{"formula": "LuRh3C", "sg": "Pm-3m", "case": "n-type carriers", "xc": "r2SCAN with spin–orbit coupling", "remark": "The undoped crystal's own electrons and holes change the coefficient by 10 μV/K or more up to 10²¹ per cm³ at 300 K, up to 10²¹ at 600 K and up to 10²¹ at 900 K, and the second set's often at heavier doping and lower temperature too. Those values, of which some even have their sign reversed, hang on the overlap, and on giving electrons and holes the same relaxation time. r2SCAN can close a real gap. HSE06 gives these bands no gap", "Seebeck coefficient at 300 K (doping 1e+18 per cm³) [μV/K]": -11, "Seebeck coefficient at 300 K (doping 1e+19 per cm³) [μV/K]": -11, "Seebeck coefficient at 300 K (doping 1e+20 per cm³) [μV/K]": -14, "Seebeck coefficient at 300 K (doping 1e+21 per cm³) [μV/K]": -18}
{"formula": "SbAsTeSe2", "sg": "R3m", "case": "n-type carriers", "xc": "r2SCAN with spin–orbit coupling", "remark": "The undoped crystal's own electrons and holes change the coefficient by 10 μV/K or more up to 10¹⁹ per cm³ at 600 K and up to 10¹⁹ at 900 K, and the second set's often at heavier doping and lower temperature too. Those values hang on the gap, and on giving electrons and holes the same relaxation time. r2SCAN usually makes a gap too narrow. HSE06 gives these bands a gap of 0.32 eV", "Seebeck coefficient at 300 K (doping 1e+18 per cm³) [μV/K]": -222, "Seebeck coefficient at 300 K (doping 1e+19 per cm³) [μV/K]": -100, "Seebeck coefficient at 300 K (doping 1e+20 per cm³) [μV/K]": -69}
{"formula": "SrLaAsTe", "sg": "R3m", "case": "holes", "xc": "r2SCAN with spin–orbit coupling", "remark": "The undoped crystal's own electrons and holes change the coefficient by 10 μV/K or more up to 10¹⁸ per cm³ at 900 K, and the second set's often at heavier doping and lower temperature too. Those values hang on the gap, and on giving electrons and holes the same relaxation time. r2SCAN usually makes a gap too narrow. HSE06 gives these bands a gap of 1.12 eV", "Seebeck coefficient at 300 K (doping 1e+18 per cm³) [μV/K]": 419, "Seebeck coefficient at 300 K (doping 1e+19 per cm³) [μV/K]": 236, "Seebeck coefficient at 300 K (doping 1e+20 per cm³) [μV/K]": 106, "Seebeck coefficient at 300 K (doping 1e+21 per cm³) [μV/K]": 36}
{"formula": "AsS2", "sg": "P21", "case": "holes", "xc": "r2SCAN with spin–orbit coupling", "Seebeck coefficient at 300 K (doping 1e+18 per cm³) [μV/K]": 518, "Seebeck coefficient at 300 K (doping 1e+19 per cm³) [μV/K]": 322, "Seebeck coefficient at 300 K (doping 1e+20 per cm³) [μV/K]": 145, "Seebeck coefficient at 300 K (doping 1e+21 per cm³) [μV/K]": 50}
{"formula": "alpha-Na2MgPb", "case": "holes", "xc": "r2SCAN with spin–orbit coupling", "remark": "The undoped crystal's own electrons and holes change the coefficient by 10 μV/K or more up to 10²⁰ per cm³ at 300 K, up to 10²⁰ at 600 K and up to 10²⁰ at 900 K, and the second set's often at heavier doping and lower temperature too. Those values, of which some even have their sign reversed, hang on the overlap, and on giving electrons and holes the same relaxation time. r2SCAN can close a real gap. HSE06 gives these bands no gap", "Seebeck coefficient at 300 K (doping 1e+18 per cm³) [μV/K]": 1, "Seebeck coefficient at 300 K (doping 1e+21 per cm³) [μV/K]": 20}
{"formula": "NaIO2F2", "sg": "Cmcm", "case": "holes", "xc": "r2SCAN with spin–orbit coupling", "Seebeck coefficient at 300 K (doping 1e+18 per cm³) [μV/K]": 804, "Seebeck coefficient at 300 K (doping 1e+19 per cm³) [μV/K]": 606, "Seebeck coefficient at 300 K (doping 1e+20 per cm³) [μV/K]": 408, "Seebeck coefficient at 300 K (doping 1e+21 per cm³) [μV/K]": 207}
{"formula": "Li3Ag2Ge3", "sg": "Pn-3m", "case": "holes", "xc": "HSE06 with spin–orbit coupling", "Seebeck coefficient at 300 K (doping 1e+18 per cm³) [μV/K]": -22, "Seebeck coefficient at 300 K (doping 1e+19 per cm³) [μV/K]": -22, "Seebeck coefficient at 300 K (doping 1e+20 per cm³) [μV/K]": -19, "Seebeck coefficient at 300 K (doping 1e+21 per cm³) [μV/K]": 14}
{"formula": "Sr2AuN", "sg": "Cmcm", "case": "holes", "xc": "r2SCAN with spin–orbit coupling", "remark": "The undoped crystal's own electrons and holes change the coefficient by 10 μV/K or more up to 10²⁰ per cm³ at 300 K, up to 10²⁰ at 600 K and up to 10²¹ at 900 K, and the second set's often at heavier doping and lower temperature too. Those values, of which some even have their sign reversed, hang on the gap, and on giving electrons and holes the same relaxation time. r2SCAN can close a real gap", "Seebeck coefficient at 300 K (doping 1e+18 per cm³) [μV/K]": -36, "Seebeck coefficient at 300 K (doping 1e+19 per cm³) [μV/K]": -8, "Seebeck coefficient at 300 K (doping 1e+20 per cm³) [μV/K]": 122}
{"formula": "beta-TeI", "case": "n-type carriers", "xc": "HSE06 with spin–orbit coupling", "Seebeck coefficient at 300 K (doping 1e+18 per cm³) [μV/K]": -498, "Seebeck coefficient at 300 K (doping 1e+19 per cm³) [μV/K]": -300, "Seebeck coefficient at 300 K (doping 1e+20 per cm³) [μV/K]": -112, "Seebeck coefficient at 300 K (doping 1e+21 per cm³) [μV/K]": -17}
{"formula": "C14H24Ag2F4O4S4", "sg": "P-1", "case": "n-type carriers", "xc": "HSE06 with spin–orbit coupling", "remark": "The electrons are so heavy that they may hop rather than move in bands, which the calculation assumes", "Seebeck coefficient at 300 K (doping 1e+18 per cm³) [μV/K]": -676, "Seebeck coefficient at 300 K (doping 1e+19 per cm³) [μV/K]": -477, "Seebeck coefficient at 300 K (doping 1e+20 per cm³) [μV/K]": -280, "Seebeck coefficient at 300 K (doping 1e+21 per cm³) [μV/K]": -81}
{"formula": "Tl3V5O14", "sg": "P31m", "case": "holes", "xc": "HSE06 with spin–orbit coupling", "Seebeck coefficient at 300 K (doping 1e+18 per cm³) [μV/K]": 689, "Seebeck coefficient at 300 K (doping 1e+19 per cm³) [μV/K]": 491, "Seebeck coefficient at 300 K (doping 1e+20 per cm³) [μV/K]": 294, "Seebeck coefficient at 300 K (doping 1e+21 per cm³) [μV/K]": 104}
{"formula": "LaY15O24", "sg": "C2", "case": "holes", "xc": "r2SCAN with spin–orbit coupling", "remark": "The holes are so heavy that they may hop rather than move in bands, which the calculation assumes", "Seebeck coefficient at 300 K (doping 1e+18 per cm³) [μV/K]": 730, "Seebeck coefficient at 300 K (doping 1e+19 per cm³) [μV/K]": 532, "Seebeck coefficient at 300 K (doping 1e+20 per cm³) [μV/K]": 334, "Seebeck coefficient at 300 K (doping 1e+21 per cm³) [μV/K]": 142}